| Compound | Space group | Theory | Remark | Bulk modulus [GPa] |
|---|---|---|---|---|
| Zn3Be3Se5Te | P3m1 | PET-OMAD-S (machine-learned potential) | - | 66 |
| LiTiIrSn | F-43m | hybrid DFT (HSE06) | - | 165 |
| Ba2Ni2Ga3 | C2/m | DFT (r2SCAN) | - | 61 |
| Li6H2ClF3 | Cm | DFT-PBEsol | - | 42 |
| Ba4LaSe5 | I4/mmm | r2SCAN+rVV10 | - | 46 |
| Sc5Sn2As | I4/mcm | DFT (r2SCAN) | - | 73 |
| AlW2C2 | Immm | SevenNet-l3i5 (machine-learned potential) | doubtful: it relaxed to a cell whose proportions differ from the given one's by over 8% | 246 |
| CaRh6Si3As | P-6m2 | DFT (r2SCAN) | - | 201 |